Calculated properties

Be4SeS3 [P-43m] by DFT-HSE06 → total magnetic moment 0.00 μB per formula unit
Al4In2TbY [P4/mmm] by LDA+U (remark: another spin order may be lower) → total spin moment per formula unit 6.08 μB
HfMgO3 [I4/mcm] by DFT-HSE06 → total spin moment per formula unit 0.00 μB
AgLaOS [P4/nmm] by DFT-HSE06 → magnetic moment 0.00 μB per formula unit
Ge2Mn2Ni [Pmc2_1] by DFT-r2SCAN → magnetic moment 0.00 μB per formula unit
Co2O24P6TeTi3 [R3] by r2SCAN+U → magnetic moment per formula unit 4.00 μB
NbRu3V2 [Pmma] by DFT-r2SCAN → net magnetic moment 0.00 μB/formula unit
Mo4FeB3 [I4/mcm] by DFT-r2SCAN → net magnetic moment 0.00 μB per formula unit
Ni2Np [Fd-3m] by r2SCAN+SOC (remark: other calculations of this phase find no net moment) → total spin moment 3.71 μB per formula unit
Ag2CoF6Ni [P2_1/c] by DFT-PBE → magnetic moment 0.00 μB/formula unit
Ag4Co3Cu5 [P3m1] by DFT-PBEsol (remark: another spin order may be lower) → net magnetic moment 5.07 μB/formula unit
Ir8LiMo [P4/m] by DFT-r2SCAN → net moment 0.00 μB/formula unit
RaAgBiTe3 [Cmcm] by r2SCAN+rVV10 → net moment 0.00 μB/formula unit
scheelite-type EuMoO4 by DFT-r2SCAN → total spin moment 7.00 μB per formula unit
AgNi2Ru3 [P3m1] by WC (remark: another spin order may be lower) → total spin moment per formula unit 0.56 μB
AlCo2Lu [Fm-3m] by DFT-r2SCAN → total magnetic moment 0.00 μB per formula unit
Ag2S3SnTeZn [Cm] by r2SCAN+rVV10 → net magnetic moment per formula unit 0.00 μB
BaO12Ti6 [R-3] by DFT-r2SCAN → net magnetic moment 2.00 μB/formula unit
Be2S4Si [I-4] by r2SCAN+rVV10 → magnetic moment per formula unit 0.00 μB
wolframite-type MoNiO4 by SCAN+rVV10 (remark: not the ground state) → magnetic moment 2.00 μB per formula unit
AlCo3Pb2 [I4/mmm] by DFT-PBEsol (remark: another spin order may be lower) → magnetic moment 1.94 μB/formula unit
CuI6Nb [P2/m] by r2SCAN+rVV10 → magnetic moment 0.00 μB per formula unit
BiI2NaPo [R3m] by optB86b-vdW → net moment 0.00 μB per formula unit
CsCoCrF6 [C2/m] by PBE+U (remark: other calculations of this phase find no net moment) → net magnetic moment 3.00 μB/formula unit
Gd3NOTe2 [Pnma] by DFT-r2SCAN → magnetic moment 0.00 μB per formula unit
BaAlF6 [R-3m] by DFT-r2SCAN → total spin moment per formula unit 1.00 μB
Ge4Sc3 [Cmcm] by DFT-PBEsol → net moment 0.00 μB per formula unit
Al2Mn3O8 [C2/m] by r2SCAN+U (remark: the magnetic order is undecided) → magnetic moment 11.00 μB per formula unit
FeMoPPb [Pm] by DFT-r2SCAN (remark: another spin order may be lower) → total spin moment 1.55 μB per formula unit
B4CRe3 [P6_3/mmc] by DFT-r2SCAN → magnetic moment 0.00 μB per formula unit
B2BeC4 [Cm] by DFT-r2SCAN → net magnetic moment 0.00 μB per formula unit
CaCoNiSi2 [I-4] by DFT (LDA) → total magnetic moment 0.00 μB/formula unit